formula & symmetry & method & result \\
\hline
TaNbSe8 & P422 & PET-OMat-S (machine-learned potential) & cell volume V 228.6 Å³; number of atoms in the cell 10 \\
Y6AlSn & P4/mmm & BEEF-vdW & cell volume V (8 atoms) 221.3 Å³ \\
Y2ScO3N & R3m & r²SCAN & cell volume V (hexagonal axes) 291.3 Å³; number of atoms in the cell 21 \\
CdAg5 & F-43m & MACE-MPA-0 (machine-learned potential) & cell volume V (24 atoms) 477.0 Å³ \\
Ta$_{2}$CrCo intermetallic & I4/mmm & GGA-PBEsol & cell volume V 112.9 Å³; number of formula units Z 2 \\
Zr$_{4}$Ni$_{3}$PdSn$_{4}$ intermetallic & P$\bar{4}$3m & r²SCAN & cell volume V 235.9 Å³; number of atoms in the cell 12 \\
NbP (niobium monophosphide) & I4$_{1}$md & MACE-MPA-0 (machine-learned potential) & cell volume V (8 atoms) 124.3 Å³ \\
NbO$_{2}$ (niobium(IV) oxide) & Pa$\bar{3}$ & MS-PBEl & cell volume V (12 atoms) 130.2 Å³ \\
LiAg$_{2}$Al intermetallic & Fm$\bar{3}$m & LDA & cell volume V (16 atoms) 234.6 Å³ \\
Fe$_{3}$Co$_{4}$Ni$_{2}$Ga$_{3}$ intermetallic & P$\bar{3}$m1 & GGA-PBE & cell volume V 142.1 Å³; number of atoms in the cell 12 \\
titanium ruthenium silicide TiRu$_{4}$Si$_{3}$ & I4$_{1}$/amd & r²SCAN & cell volume V (Z = 4) 407.7 Å³ \\
SnSeTe & P3m1 & optB88-vdW & cell volume V 88.85 Å³; number of formula units Z 1 \\
Ti4RuPd & P4/mmm & HISS & cell volume V (Z = 1) 91.91 Å³; volume per atom 15.32 Å³ \\
tantalum vanadium nitride TaVN$_{2}$ & P$\bar{6}$m2 & GGA-PBEsol & cell volume V 38.28 Å³; number of formula units Z 1; volume per atom 9.569 Å³ \\
Y$_{2}$O$_{3}$ (yttrium sesquioxide) & R$\bar{3}$c & SevenNet-l3i5+D3(BJ) (machine-learned potential) & cell volume V (hexagonal axes, Z = 6) 440.7 Å³ \\
orthorhombic Ge$_{2}$K$_{2}$LiRbSi$_{2}$ & Pnma & r²SCAN & cell volume V 954.2 Å³; number of formula units Z 4 \\